Calculated properties

compound, symmetry, functional, result
Ca2CuZn2As3, No. 194, r2SCAN, average on-site force constant of Ca 70 N/m; average on-site force constant of Cu 89 N/m; average on-site force constant of Zn 78 N/m; average on-site force constant of As 125 N/m
P-phase Cu2MoS4, -, r2SCAN+rVV10, average on-site force constant of Cu 107 N/m; average on-site force constant of Mo 482 N/m; average on-site force constant of S 167 N/m
6H-RbZnF3, -, r2SCAN, average on-site force constant of Rb 48 N/m; average on-site force constant of Zn 173 N/m; average on-site force constant of F 84 N/m
ScSn2, No. 141, r2SCAN, average on-site force constant of Sc 81 N/m; average on-site force constant of Sn 88 N/m
La2Zr2O7, Fd-3m, r2SCAN, average on-site force constant of La 182 N/m; average on-site force constant of Zr 321 N/m; average on-site force constant of O 167 N/m
Sr4Al6O12Te sodalite, -, r2SCAN, average on-site force constant of Sr 95 N/m; average on-site force constant of Al 496 N/m; average on-site force constant of O 288 N/m; average on-site force constant of Te 43 N/m
C20H12MnN2O4, No. 15, r2SCAN+rVV10, average on-site force constant of N 620 N/m; average on-site force constant of H 229 N/m; average on-site force constant of Mn 138 N/m; average on-site force constant of C 797 N/m; average on-site force constant of O 403 N/m
BaAg2, No. 191, r2SCAN, average on-site force constant of Ba 45 N/m; average on-site force constant of Ag 49 N/m
NbSn2, No. 70, r2SCAN, average on-site force constant of Nb 193 N/m; average on-site force constant of Sn 91 N/m
ordered Ga0.5Al0.5Bi, No. 160, r2SCAN+rVV10, average on-site force constant of Ga 108 N/m; average on-site force constant of Al 115 N/m; average on-site force constant of Bi 127 N/m
Sr6TeSe2S3, C2/m, r2SCAN+rVV10, average on-site force constant of Sr 79 N/m; average on-site force constant of Te 94 N/m; average on-site force constant of Se 74 N/m; average on-site force constant of S 72 N/m
HfB2O5, No. 14, r2SCAN, average on-site force constant of Hf 370 N/m; average on-site force constant of B 516 N/m; average on-site force constant of O 384 N/m
Cu2NiF5, No. 63, r2SCAN+U, average on-site force constant of Cu 124 N/m; average on-site force constant of Ni 227 N/m; average on-site force constant of F 96 N/m
Dy2OS2, No. 14, r2SCAN, average on-site force constant of Dy 175 N/m; average on-site force constant of O 174 N/m; average on-site force constant of S 113 N/m
Mg2InPN4, No. 31, r2SCAN, average on-site force constant of Mg 191 N/m; average on-site force constant of In 238 N/m; average on-site force constant of P 668 N/m; average on-site force constant of N 324 N/m
AgCuGeSe3, No. 9, r2SCAN, average on-site force constant of Ag 49 N/m; average on-site force constant of Cu 65 N/m; average on-site force constant of Ge 172 N/m; average on-site force constant of Se 123 N/m
CsCOF3, No. 14, r2SCAN, average on-site force constant of Cs 32 N/m; average on-site force constant of C 726 N/m; average on-site force constant of O 479 N/m; average on-site force constant of F 193 N/m
Ti4GaC2, Cmcm, r2SCAN, average on-site force constant of Ti 223 N/m; average on-site force constant of Ga 151 N/m; average on-site force constant of C 222 N/m
CuMg14AlO16, No. 123, r2SCAN, average on-site force constant of Cu 70 N/m; average on-site force constant of Mg 191 N/m; average on-site force constant of Al 261 N/m; average on-site force constant of O 198 N/m
YPd2Si2, No. 139, r2SCAN, average on-site force constant of Y 94 N/m; average on-site force constant of Pd 122 N/m; average on-site force constant of Si 158 N/m
Fe2Sc2O7, No. 227, r2SCAN+U, average on-site force constant of Fe 326 N/m; average on-site force constant of Sc 138 N/m; average on-site force constant of O 167 N/m
NiTi3S6, P-31c, r2SCAN, average on-site force constant of Ni 66 N/m; average on-site force constant of Ti 131 N/m; average on-site force constant of S 146 N/m
Cs2PtC2, P-3m1, r2SCAN, average on-site force constant of Cs 28 N/m; average on-site force constant of Pt 210 N/m; average on-site force constant of C 507 N/m
ZnMnAl4Se8, No. 5, r2SCAN, average on-site force constant of Zn 89 N/m; average on-site force constant of Mn 105 N/m; average on-site force constant of Al 172 N/m; average on-site force constant of Se 134 N/m